HSE06+D3 gives In3GaTeSe2S (Pm, monoclinic) a cell length a of 6.911 Å, a unit-cell parameter b of 4.008 Å, a length of lattice vector c of 8.866 Å, a density ρ of 5.122 g/cm^3 and a ⟨dNN⟩ of 2.549 Å. DFT (PBEsol) predicts that a (11-20) slab of Ti4GaC2Se (P-6m2, hexagonal) (4.7 Å film) has a vacuum work function of 3.90 eV. HSE06 + SOC predicts that p-type transport in BaCu2GeSeS3 (P1, triclinic) has a thermopower at 600 K for a doping level of 1e+18 cm⁻³ of 526 μV/K, a thermopower at 600 K for a doping level of 1e+19 cm⁻³ of 330 μV/K, a thermopower at 600 K for a doping level of 1e+20 cm⁻³ of 149 μV/K and a thermopower at 600 K for a doping level of 1e+21 cm⁻³ of 41 μV/K. r2SCAN meta-GGA predicts that Nd2GeO5 (P21/c) has an E_f of -3.07 eV atom⁻¹.